With r²SCAN, we obtain for X1-Ho2SiO5 (at T = 600 K) an upper cut-off frequency enclosing 50% of the integrated spectral thermal conductivity κ(ω) of 58 1/cm and an upper cut-off frequency enclosing 90% of the integrated spectral thermal conductivity κ(ω) of 382 1/cm.

Calculations on In3SnO6 in R-3, rhombohedral (at T = 600 K) with r²SCAN yield an upper cut-off frequency enclosing 50% of the integrated spectral thermal conductivity κ(ω) of 48 1/cm and an upper cut-off frequency enclosing 90% of the integrated spectral thermal conductivity κ(ω) of 136 1/cm.

With r²SCAN, we obtain for CaSc2O4 in Cmcm, orthorhombic (at T = 300 K) an upper cut-off frequency enclosing 50% of the integrated spectral thermal conductivity κ(ω) of 109 1/cm and an upper cut-off frequency enclosing 90% of the integrated spectral thermal conductivity κ(ω) of 281 1/cm.

With r²SCAN, we obtain for MgCdZn2O4 in I-42m, tetragonal (at T = 300 K) an upper cut-off frequency enclosing 50% of the integrated spectral thermal conductivity κ(ω) of 54 1/cm and an upper cut-off frequency enclosing 90% of the integrated spectral thermal conductivity κ(ω) of 133 1/cm.